Simulation summary

## Ag5In2F12 (space group C2/m)
r2SCAN shifted to the HSE06 gap results
refractive index at 589 nm (along b): 1.46
refractive index at 589 nm (at 26° from c): 1.79
refractive index at 589 nm (at 28° from a): 4.80